r2SCAN+rVV10 predicts that the (001) surface of La3BiO7 in Cmcm has a surface energy of 1.2 J/m2.
r2SCAN meta-GGA predicts that the (130) surface of MgZn4Se5 in I-4 has a surface energy of 0.5 J/m2.
r2SCAN meta-GGA gives the (100) face of monoclinic Fe$_{2}$Co$_{13}$ in C2/m, #12 a surface energy of 2.7 J/m2.
r2SCAN meta-GGA gives the (001) face of orthorhombic EuAl$_{2}$Ge in Pnma, #62 (top layer Al, then EuGe) a surface energy of 1.0 J/m2.
r2SCAN meta-GGA predicts that the (100) face of cubic Ca$_{4}$Rh$_{3}$ in I-43d, #220 (remark: perhaps lowered by a distortion) has a surface energy of 0.4 J/m2.
r2SCAN+U predicts that the (100) face of monoclinic MnFeF$_{5}$ in P2$_{1}$/c, #14 (remark: perhaps lowered by a distortion) has a surface energy of 0.5 J/m2.
r2SCAN meta-GGA predicts that the (110) surface of ZnGeAsP in I212121 has a surface energy of 0.8 J/m2.
r2SCAN+rVV10 gives the (101) face of tetragonal LiPN$_{2}$ in I-42d, #122 (remark: may be polar) a surface energy of 2.6 J/m2.
rev-vdW-DF2 predicts that the (110) face of cubic LiNbOsSn in F-43m, #216 (13.4 Å film) (remark: doubtful: it includes the strain energy of another functional's geometry) has a surface energy of 2.0 J/m2.
r2SCAN meta-GGA gives the (10-11) surface of PdRhO2 in R-3m (ending in half a plane of Rh over O) a surface energy of 1.6 J/m2.
r2SCAN meta-GGA predicts that the (100) face of tetragonal Zr$_{6}$AuAg in I4/mmm, #139 (9.0 Å film) has a surface energy of 1.7 J/m2.
r2SCAN meta-GGA predicts that the (001) face of orthorhombic V$_{3}$B$_{4}$ in Immm, #71 (top layer V, then B) has a surface energy of 3.8 J/m2.